First-principles data

YSc2Rh (space group Pnma), gap: HSE06, wavelength: 365, period: 100, width: 30, height: 150; Meep, on PBEsol; wire-grid extinction ratio (ER) at λ = 365 nm 30.3 dB; transmittance of the wire-grid polariser at a wavelength of 365 nm 66 %
CoPt2Ni3(11-20) (space group P3m1), 5.3 Å thick; HSE06; work function 4.49 eV
W5Mo4 (space group C2/m); r2SCAN (remark: without LO-TO splitting); ω_max(Γ) 270 cm⁻¹
Ag2Cr3TaS8 (space group R-3m); r2SCAN; elastic stiffness C11 127 GPa; elastic stiffness C12 69.2 GPa; elastic stiffness C13 62.2 GPa; elastic stiffness C33 133 GPa; elastic stiffness C44 26.9 GPa; elastic stiffness C14 7.9 GPa
Co2Ni3As2 (space group Ibam); r2SCAN; average partial charge on cobalt by Bader partitioning 0.15 e; average partial charge on nickel by Bader partitioning 0.10 e; average partial charge on arsenic by Bader partitioning -0.30 e
Y2(CN2)3 (space group C2/m), magnesium interstitial; r2SCAN (remark: may include the filling of a band); E_bind (single Mg interstitial) -2.01 eV; intercalation voltage for one added Mg atom -1.01 V
Hf3Mo2Pt (space group P-3m1); r2SCAN; 5d-projected local density of states at the Fermi level per eV per hafnium atom 0.42; 4d-projected local density of states at the Fermi level per eV per molybdenum atom 1.11; 5d-projected local density of states at the Fermi level per eV per platinum atom 0.16
Ra2CdWO6 (space group Fm-3m); r2SCAN; CBM effective mass 1.80 mₑ